First-principles data

Formula, Symmetry, Theory, Remark, Result
MgZnScAl3O8, R3m, DFT (PBEsol), -, "unit cell volume (hexagonal axes, 42 atoms) 423.2 Å³; volume per atom 10.08 Å³"
γ-TiFeH2, Cmmm, DFT (PBE), -, unit cell volume (Z = 4) 119.6 Å³; volume per atom 7.473 Å³
CsPN2, C2/c, r2SCAN meta-GGA, -, unit cell volume 317.1 Å³; number of formula units Z 4; volume per atom 19.82 Å³
LaFePtB2, F222, DFT-LDA, -, volume of the unit cell (Z = 4) 279.9 Å³
tetragonal BaO2, I4/mmm, B3LYP, -, volume of the conventional unit cell (6 atoms) 103.4 Å³
half-Heusler HfRhBi, -, DFT (PBEsol), -, unit-cell volume (12 atoms) 255.1 Å³; volume per atom 21.26 Å³
Y2CoPdC, P4/mmm, r2SCAN meta-GGA, -, unit cell volume 88.04 Å³; number of atoms in the cell 5; volume per atom 17.61 Å³
3R-CuRhO2, -, DFT (PBEsol), -, "unit cell volume (hexagonal axes, 12 atoms) 138.4 Å³"
PtBiSb, R3, DFT (PBEsol), -, "unit cell volume (hexagonal axes, Z = 12) 859.5 Å³"
CuAl, P4/mmm, EAM (force field), doubtful: it relaxed to a cell whose proportions differ from the given one's by over 8%, unit cell volume (Z = 1) 25.24 Å³; volume per atom 12.62 Å³
Ta4GaC2As, P-6m2, HSE06 hybrid DFT, -, conventional cell volume 113.0 Å³; number of atoms in the cell 8
Ce3In, Pm-3m, PET-OMat-S (machine-learned potential), -, unit cell volume (4 atoms) 113.2 Å³
NaLuO2, P6_3/mmc, optB86b-vdW, -, conventional cell volume (Z = 2) 106.5 Å³
Ca2LaSiP, P4mm, LAK, -, unit cell volume (Z = 1) 167.5 Å³
BaCa3Pd2O6, C2, MACE-MPA-0 (machine-learned potential), -, cell volume 360.2 Å³; number of atoms in the cell 24
HoPO4, I41/amd, "PBEsol, at 300 K with vibrations, on the crystal relaxed again in that", -, unit cell volume 283.2 Å³; number of atoms in the cell 24; volume per atom 11.80 Å³
Rh5IrSe8, P2, r2SCAN meta-GGA, -, unit cell volume (42 atoms) 783.3 Å³
HgCdSTe, R3m, r2SCAN meta-GGA, -, "unit cell volume (hexagonal axes, 12 atoms) 365.4 Å³"
ZnSc2S4, Fd-3m, BEEF-vdW, -, unit-cell volume 1183 Å³; number of atoms in the cell 56
KFeSe2, C2/c, DFT (PBEsol), -, unit-cell volume (Z = 4) 410.1 Å³
KI, Fm-3m, SevenNet-0 (machine-learned potential), -, unit cell volume 373.2 Å³; number of formula units Z 4
B2 FeRh, Pm-3m, PET-OMat-S (machine-learned potential), -, volume of the unit cell (2 atoms) 27.07 Å³
RbBeP, P-6m2, PET-OMAD-S (machine-learned potential), -, conventional cell volume (3 atoms) 65.03 Å³
CdMnSe2, R3m, PET-OMat-S (machine-learned potential), not the ground state, cell volume (hexagonal axes) 333.1 Å³; number of formula units Z 3